Calculated properties

orthorhombic V2SiO4 (No. 62), neutral O-site vacancy (v_O), Wyckoff position 4c at (0.05, 0.25, 0.71), O-rich limit; r2SCAN+U; ΔM_tot: 0.0 Bohr magnetons
trigonal La3Ga5SnO14 (No. 150), neutral Sn-site vacancy (VSn), at the Sn-rich extreme; DFT-r2SCAN; ΔM_tot: 0.0 Bohr magnetons
triclinic CeHf7O16 (No. 1), neutral Ce-site vacancy (VCe), at the Ce-rich extreme; DFT-r2SCAN; ΔM_tot: 0.0 Bohr magnetons